First-principles data

[r²SCAN] Au2CuSn (R3m), (10-10) in-plane biaxial strain of -1.5%: lowest q = 0 optical phonon frequency ν_opt (minus sign if imaginary) = 62.38 cm⁻¹
[r²SCAN with HSE06 band edges] ordered Mg0.25Zn0.75O (Cm), Tm on the Zn site, Wyckoff site 2a, x = 0.25, y = 0, z = 0.91 (remark: 4f levels left out): E(0/+) - E_VBM = 3.02 eV, E_CBM - E(0/+) = 0.05 eV
[HSE12] oxygen (I4/mmm): calculated Eg = 0.0 eV
[AM05] Nb3Au2 (I4/mmm), +3% [001] uniaxial strain, lateral dimensions fixed: density of electronic states g(E) within roughly 0.2 eV on either side of the Fermi level = 0.727 states/eV per atom
[HSE] Ba2AgSbO6 (I4/m), -1.2% [001] uniaxial strain (remark: doubtful: the k-points may have missed a band edge, or a crossing of bands): calculated Eg = 2.0 eV
[r²SCAN] La2Au2Si3 (Cmcm): density of states at the Fermi level with spin-orbit coupling = 0.24 per eV per atom
[r²SCAN+rVV10 with HSE06 band edges] tetradymite-type Bi2Te2Se (R-3m), Bi vacancy, in the growth that favours it most: defect formation energy at the valence band maximum (q = +3) = 0.96 eV, defect formation energy at the valence band maximum (q = +2) = 1.03 eV, defect formation energy at the valence band maximum (q = +1) = 0.89 eV, defect formation energy at the valence band maximum (q = -1) = 2.06 eV, defect formation energy at the valence band maximum (q = -3) = 2.23 eV
[GGA-PBEsol] Au6Pd (P4/mmm) (remark: without LO-TO splitting): highest optical phonon frequency at Γ = 175 cm⁻¹
[GGA-PBEsol] purple plague, (311)-cut slab, approx. thickness 13 Å, Ga instead of the outermost Al: calculated Eg = 0.0 eV
[r²SCAN] Zr2AlC MAX phase (P63/mmc): total magnetic moment per atom = 0.0 μB per atom
[r²SCAN] Hf2CCl2 (P-3m1): energy width ΔE of the transparent range above the lowest plasmon resonance = 0.00 eV, width of the photon-energy interval showing hyperbolic behaviour = 1.00 eV, C* value in CIELAB colour space = 25, color coordinate L* = 71, CIELAB a* = 5, yellowness (b*) = 25
[r²SCAN+U+rVV10] Cs2AgNiCl6 (I4/mmm): average QTAIM charge of Cs = 0.87 e, average QTAIM charge of Ag = 0.83 e, average QTAIM charge of Ni = 1.17 e, average QTAIM charge of Cl = -0.62 e